the SnSe monolayer/W(100) interface was studied in r²SCAN+rVV10 (remark: the sheet didn't stay whole), where its energy per unit area to separate the interface into unrelaxed slabs equals 4.38 J m-2, its equilibrium interlayer distance d_eq equals 1.80 angstrom, its WF of the contact equals 4.20 eV and its sheet-induced vacuum level shift equals 0.358 eV.